## Pr4CuBr5 [C2/m]
r2SCAN+rVV10 results
CIE L*: 50
a* value: -3
color parameter b*: -4
chroma C*: 4

## Tl2U2HfSe6 [C2/m]
r2SCAN+rVV10 results
width of the fully spin-polarized energy window below the VBM: 1.44 eV
energy separation between the spin-up and spin-down conduction band minima: 0.30 eV

## C₈H₁₀BLiO₁₀ [P1̄, no. 2]
r2SCAN+rVV10 results
nearest-neighbour H–C distance: 1.09 Å
nearest-neighbour C–O distance: 1.20 Å
nearest-neighbour B–O distance: 1.46 Å
nearest-neighbour Li–O distance: 1.99 Å

## Tl₂PrScTe₄ [P2/m, no. 10]
r2SCAN+rVV10 results
remark: 4f levels left out
calculated electronic band gap: 0.27 eV

## Cs₂V₂O₆·H₂O [Pbcm, no. 57]
r²SCAN results
1D u_rms(Cs) at 298 K: 0.173 Å
1D u_rms(V) at 298 K: 0.138 Å
1D u_rms(O) at 298 K: 0.182 Å
1D u_rms(H) at 298 K: 0.216 Å

## SrSi on Si(111), with segregated Cl
r2SCAN with HSE06 band edges results
remark: this method failed its lab check
n-type Schottky barrier: 0.73 eV
p-type Schottky barrier: 0.39 eV

## Y₅PdIn₄ [P4/mmm, no. 123]
r²SCAN results
Fermi-level DOS projected onto Y 4d orbitals (per eV per Y atom): 0.71
Fermi-level DOS projected onto Pd 4d orbitals (per eV per Pd atom): 0.19
Fermi-level DOS projected onto In 5s orbitals (per eV per In atom): 0.044
Fermi-level DOS projected onto In 5p orbitals (per eV per In atom): 0.27

## P6₃/mmc Hf₂S(0001)/P6̄m2 WC(101̄0) stack
r2SCAN+rVV10 results
interface separation energy: 5.55 J m-2
smallest cross-interface atomic separation: 2.12 Å
contact potential difference Φ(Hf₂S) − Φ(WC): -1.01 eV

## TiNb₅ [C2/m, no. 12]
r²SCAN results
Fermi-level DOS projected onto Ti 3d orbitals (per eV per Ti atom): 1.82
Fermi-level DOS projected onto Nb 4d orbitals (per eV per Nb atom): 1.23

## orthorhombic antiperovskite Sr₃SiO, vacant oxygen site, at the chemical potential limit most favorable to the defect
r2SCAN+rVV10 with HSE06 band edges results
remark: further charges may be stable
midgap formation energy: 0.80 eV

## Sc₂InAl₃N₆ [P3̄m1, no. 164]
GGA-PBEsol results
min. optical phonon freq. at Γ (imag. as negative): 93.91 cm-1
direction-averaged optical dielectric constant: 7.794
direction-averaged lattice contribution to the thermal conductivity at 300 K: 12.82 W/mK
κ_L perpendicular to c at 300 K: 14.14 W/mK
c-axis lattice thermal conductivity at 300 K: 10.18 W/mK
average lattice thermal conductivity of the isotopically pure crystal at 300 K: 12.83 W/mK

## Hf₄InSnC₂ [P6̄m2, no. 187]
r²SCAN results
Hf 5d orbital occupancy per atom: 3.0
occupied Hf 5d band centre relative to E_F: -3.08 eV
In 5s orbital occupancy per atom: 1.1
occupied In 5s band centre relative to E_F: -5.55 eV
In 5p orbital occupancy per atom: 2.2
occupied In 5p band centre relative to E_F: -2.68 eV

## C₁₂H₅N₅O₂S₆ [P1̄, no. 2]
r2SCAN+rVV10 results
average C Bader charge: 0.11 e
average H Bader charge: 0.16 e
average O Bader charge: -0.51 e
average N Bader charge: -1.00 e
average S Bader charge: 0.66 e

## Ni3Cu2Ga [Cmmm], (100) surface, 5.5 Å film
HSE results
calculated electronic band gap: 0.00 eV

## YAu₅ [F4̄3m, no. 216]
SevenNet-0 (machine-learned potential) results
VRH shear modulus G: 18.03 GPa
Hill-averaged Young's modulus: 51.45 GPa
second-order elastic constant C11: 130.2 GPa
second-order elastic constant C12: 109.9 GPa
second-order elastic constant C44: 26.53 GPa
Poisson's ratio (Hill): 0.426

## RbNa₆SbO₆ [R3̄m, no. 166]
r2SCAN with spin–orbit coupling results
spin-splitting energy ΔE (VB): 0.00 meV
VB spin-splitting coefficient α: 0.00 eV Å
conduction-electron spin splitting: 0.00 meV
linear spin-splitting coefficient of the conduction band: 0.00 eV Å